Computed values

| Compound | Symmetry | Theory | Average distance from Se to its 3 nearest neighbors [Å] | Average distance from Te to its 3 nearest neighbors [Å] |
|---|---|---|---|---|
| Hf3TaS6TeSe | Cm | r2SCAN+D3(BJ) | 2.644 | 2.839 |